Calculated properties

Mg3Zn3S5Se (space group P3m1, No. 156)
functional: DFT-r2SCAN
cell volume V (12 atoms): 259.9 Å³

K4ZnSb2 (space group C2221, No. 20)
functional: PET-OMat-S (machine-learned potential)
unit cell volume (Z = 4): 1131 Å³
volume per atom: 40.38 Å³

indium phosphide (space group P42/mnm, No. 136)
functional: SevenNet-l3i5 (machine-learned potential)
conventional cell volume (Z = 4): 223.7 Å³
volume per atom: 27.97 Å³

HfGeO4 (space group I-4m2)
functional: DFT-r2SCAN
conventional cell volume (12 atoms): 146.1 Å³
volume per atom: 12.18 Å³

Pr2RhPt3 (space group R-3m, No. 166)
functional: DFT-r2SCAN
cell volume V (hexagonal axes): 348.3 Å³
number of formula units Z: 3

CuWO2(AsO4) (space group Pnma, No. 62)
functional: DFT-r2SCAN
volume of the conventional unit cell (36 atoms): 517.3 Å³

Hf2Nb3V3S12 (space group P1, No. 1)
functional: HSE03
unit cell volume: 407.0 Å³
number of formula units Z: 1
volume per atom: 20.35 Å³

ZnTaO3 (space group Pm-3m, No. 221)
functional: DFT-PBEsol
cell volume V: 61.92 Å³
number of formula units Z: 1

TaSi2 (space group I4/mmm)
functional: DFT-PBEsol
unit cell volume: 86.52 Å³
number of atoms in the cell: 6

Nb2SC (space group Imm2, No. 44)
functional: DFT-PBE
unit-cell volume (8 atoms): 108.4 Å³

CrPdOSe (space group Pm, No. 6)
functional: DFT (LDA)
unit cell volume (Z = 1): 53.97 Å³

PbHg2SnO5 (space group P3m1, No. 156)
functional: revPBE+D3(BJ)
unit cell volume: 142.9 Å³
number of atoms in the cell: 9
volume per atom: 15.88 Å³